Computed values

compound, space group, method, net moment [μB per atom]
Ba2BiScO6, Fm-3m, r2SCAN+rVV10, 0.0
AgIn2S3I, Cm, r2SCAN, 0.0
Fe2Nb2O7, Imm2, r2SCAN+U, 0.0
Pb2TiSnO6, I4mm, r2SCAN, 0.0
La2NiGa, Amm2, r2SCAN, 0.0
Sr2P2Se6, P21/c, r2SCAN+rVV10, 0.0
Ba2PdUO6, C2/m, r2SCAN+rVV10, 0.0
LiMnF3, R3, r2SCAN, 0.5
FeVMoO7, P21/c, r2SCAN+U, 0.0
alpha-SnS, -, optB86b-vdW, 0.0
V7CrB8P4, P-6m2, r2SCAN+rVV10, 0.0
LiAlH4, Cmmm, r2SCAN+rVV10, 0.0
CsInBr3, Fm-3m, HSEsol, 0.0
AgLu2CuTe4, R3m, HSE06, 0.0
Mo2Ni3Ir3, P-6m2, r2SCAN, 0.0
Li2ReO4, Cmce, r2SCAN, 0.0
AcTaO4, Cmc21, r2SCAN, 0.0
HgB2O4, C2/c, r2SCAN, 0.0
RbScHfO4, P21/m, HSE06, 0.0
Li5Cd2Bi5, P4mm, r2SCAN+rVV10, 0.0
NaRhSi2O6, C2/c, r2SCAN+rVV10, 0.0
CeGdNi4, F-43m, r2SCAN, 1.3
Sr4Bi2Te3I2, R-3m, optB86b-vdW, 0.0
MnSnBr4, P21212, r2SCAN+U+rVV10, 0.0
ordered Zr0.2Ti0.8N, C2/m, r2SCAN, 0.0
LuBiTe3, R3m, r2SCAN+D4, 0.0
TlBaCl5, C2/c, r2SCAN+rVV10, 0.0
NaLi2GdBi2, P-3m1, r2SCAN, 0.0
Zr3NiN, Cmcm, r2SCAN+rVV10, 0.0
NaNbMoO6, P1, r2SCAN, 0.0
LiAuCl2, I222, HSE06, 0.0
K2BeF4, Pnma, r2SCAN+rVV10, 0.0